* Ta2Nb (space group Fmmm): DFT (r2SCAN) net magnetic moment 0.00 μB/formula unit
* La2MnRuO6 (space group R-3): r2SCAN+U net magnetic moment 3.0 μB/formula unit
* KPuVO5 (space group C2/c): DFT (r2SCAN) net magnetic moment 4.0 μB/formula unit
* Sr2CrTiO6 (space group P4/mbm): DFT (r2SCAN) net magnetic moment 0.00 μB/formula unit
* Gd3SbO3 (space group C2/m): DFT (r2SCAN) net magnetic moment 0.00 μB/formula unit
* Mn4P (space group Pm-3m): DFT-PBE (remark: not the ground state) net magnetic moment 12.95 μB/formula unit
* B2 CoHf (space group Pm-3m): HISS (remark: not the ground state) net magnetic moment 0.98 μB/formula unit
* YCoSi (space group P4/nmm): DFT (r2SCAN) net magnetic moment 0.26 μB/formula unit
* Na5MgSnSb (space group Pmmn): r2SCAN+rVV10 net magnetic moment 0.00 μB/formula unit
* MnZn (space group Pm-3m): DFT-PBEsol (remark: other calculations of this phase find no net moment) net magnetic moment 2.77 μB/formula unit
* Cs2NiO2 (space group I4/mmm): DFT (r2SCAN) (remark: other calculations of this phase find no net moment) net magnetic moment 2.0 μB/formula unit
* BaRuI6 (space group P-31m): DFT (r2SCAN) (remark: the magnetic order is undecided) net magnetic moment 2.0 μB/formula unit
* NaCu3F7 (space group C2/c): DFT-PBE (remark: doubtful; other calculations of this phase find no net moment) net magnetic moment 1.00 μB/formula unit
* Ti2WCo (space group P4/mmm): DFT (r2SCAN) (remark: the magnetic order is undecided) net magnetic moment 0.00 μB/formula unit
* Mg2Pt4Si3 (space group Cmce): DFT (r2SCAN) net magnetic moment 0.00 μB/formula unit
* Heusler Ni2VSn (space group Fm-3m): DFT-PBEsol (remark: doubtful) net magnetic moment 0.00 μB/formula unit
* LiLuSe2 (space group I4_1/amd): hybrid DFT (HSE06) net magnetic moment 0.00 μB/formula unit
* BaLaAgTe3 (space group Cmcm): r2SCAN+rVV10 net magnetic moment 0.00 μB/formula unit
* TaRuO4 (space group I4_1md): hybrid DFT (HSE06) net magnetic moment 1.00 μB/formula unit
* ThOs (space group P6_3/mmc): r2SCAN+rVV10 net magnetic moment 0.00 μB/formula unit
* ZnAl2Rh2O7 (space group R3m): DFT (r2SCAN) net magnetic moment 0.00 μB/formula unit
* Ta2TiVSe8 (space group C2/m): DFT-PBEsol (remark: another spin order may be lower) net magnetic moment 2.10 μB/formula unit
* Hg3Ti6N4 (space group R-3m): DFT-PBEsol net magnetic moment 0.00 μB/formula unit
* K3CoO2 (space group Pnma): DFT (r2SCAN) net magnetic moment 0.00 μB/formula unit